Calculated properties

According to DFT (r2SCAN), CuAg9 (P4/mmm) has an elastic stiffness C11 of 154 GPa, an elastic stiffness C12 of 71.2 GPa, an elastic stiffness C13 of 97.1 GPa, an elastic stiffness C33 of 125 GPa, an elastic stiffness C44 of 46.2 GPa and an elastic stiffness C66 of 19.0 GPa.
At the r²SCAN+U level, FeAl2F9 (P-3m1) shows an elastic stiffness C11 of 215 GPa, an elastic stiffness C12 of 69.1 GPa, an elastic stiffness C13 of 99.3 GPa, an elastic stiffness C33 of 189 GPa, an elastic stiffness C44 of 103 GPa and an elastic stiffness C14 of -42.2 GPa.
According to DFT (r2SCAN), Mg2Pd3Ga2 (C2/m) has an elastic stiffness C46 of 3.6 GPa.
According to DFT (r2SCAN), Hf6CN5 (C2/m) has an elastic stiffness C44 of 203 GPa, an elastic stiffness C55 of 201 GPa, an elastic stiffness C66 of 175 GPa, an elastic stiffness C15 of -35.9 GPa, an elastic stiffness C25 of 39.0 GPa and an elastic stiffness C35 of 0.9 GPa.